{"compound": "Sr2Ag4Sn3Sb", "space_group": "P-4m2, no. 115", "method": "r²SCAN", "density ρ [g/cm³]": 6.98}
{"compound": "Ti7WN8", "space_group": "Fm-3m, no. 225", "method": "r²SCAN", "density ρ [g/cm³]": 6.86, "E_coh [eV/atom]": 6.65, "DOS at the Fermi level [per eV per atom]": 0.41}
{"compound": "Pt4Ge3Sb2Te3", "space_group": "R3, no. 146", "method": "r2SCAN+rVV10", "density ρ [g/cm³]": 10.64, "formation energy ΔEcp relative to the most competing phases [meV atom⁻¹]": 28, "E_coh [eV/atom]": 4.63}
{"compound": "Re", "space_group": "R-3c, no. 167", "method": "r²SCAN", "density ρ [g/cm³]": 20.49, "E_coh [eV/atom]": 7.35, "DOS at the Fermi level [per eV per atom]": 0.895, "experiment": "Re (P63/mmc): density = 21.02 g/cm³ (given as specific gravity), cohesive energy = 187 kcal/mol (0 K)"}
{"compound": "Ba2OS", "space_group": "Pnma, no. 62", "method": "r2SCAN+rVV10", "remark": "elastically unstable", "density ρ [g/cm³]": 4.51}
{"compound": "Ca2AlBiO6", "space_group": "I4/m, no. 87", "method": "HSE", "density ρ [g/cm³]": 5.851, "average nearest-neighbor distance [Å]": 2.030, "length of lattice vector a [Å]": 5.432, "lattice parameter c [Å]": 7.927, "average nearest-neighbor distance at the 8-coordinate Ca site [Å]": 2.578}
{"compound": "Zr36Al", "space_group": "P-3m1, no. 164", "system": "spin-paired calculation", "method": "r²SCAN", "density ρ [g/cm³]": 6.32, "E_coh [eV/atom]": 5.57, "DOS at the Fermi level [per eV per atom]": 0.865}
{"compound": "BONH2", "space_group": "P1", "method": "r²SCAN", "density ρ [g/cm³]": 1.79, "formation energy ΔEcp relative to the most competing phases [meV atom⁻¹]": 33, "E_coh [eV/atom]": 4.91}
{"compound": "SrSb3O6", "space_group": "R-3, no. 148", "method": "GGA-PBEsol", "density ρ [g/cm³]": 6.17, "formation energy ΔEcp relative to the most competing phases [meV atom⁻¹]": 201, "DOS at the Fermi level [per eV per atom]": 0.26}
{"compound": "WO3", "space_group": "P31m, no. 157", "method": "r²SCAN", "density ρ [g/cm³]": 6.36, "formation energy ΔEcp relative to the most competing phases [meV atom⁻¹]": 13, "E_coh [eV/atom]": 6.42, "experiment": "WO3 (P21/c): density = 7.16 g/cm³ (specific gravity), cohesive energy = 2439.8 kJ/mol (standard enthalpy of atomisation at 298 K)"}
{"compound": "CuPtSe2", "space_group": "P2/m", "method": "r2SCAN+rVV10", "density ρ [g/cm³]": 9.32, "formation energy ΔEcp relative to the most competing phases [meV atom⁻¹]": 46, "E_coh [eV/atom]": 4.21, "DOS at the Fermi level [per eV per atom]": 0.19}
{"compound": "BaIr2Sn5", "space_group": "Immm, no. 71", "method": "r²SCAN", "density ρ [g/cm³]": 9.140, "average nearest-neighbor distance [Å]": 2.744, "length of lattice vector a [Å]": 4.477, "lattice parameter b [Å]": 7.584, "lattice parameter c [Å]": 11.94, "mean first-shell distance ⟨R⟩ for the Sn site [Å]": 2.739}
{"compound": "HfV2Ga4", "space_group": "I4/mmm", "method": "r²SCAN", "density ρ [g/cm³]": 8.65, "formation energy ΔEcp relative to the most competing phases [meV atom⁻¹]": -41, "E_coh [eV/atom]": 4.31, "DOS at the Fermi level [per eV per atom]": 0.17}
{"compound": "AgAuF2", "space_group": "R-3m, no. 166", "method": "r2SCAN+rVV10", "density ρ [g/cm³]": 9.63, "E_coh [eV/atom]": 3.12, "DOS at the Fermi level [per eV per atom]": 0.196}
{"compound": "Pt4Te", "space_group": "P-421c, no. 114", "method": "r²SCAN", "remark": "doubtful", "density ρ [g/cm³]": 17.31}
{"compound": "CaY2Ag2O5", "space_group": "R-3m, no. 166", "method": "r²SCAN", "density ρ [g/cm³]": 5.80, "formation energy ΔEcp relative to the most competing phases [meV atom⁻¹]": 253, "E_coh [eV/atom]": 5.40}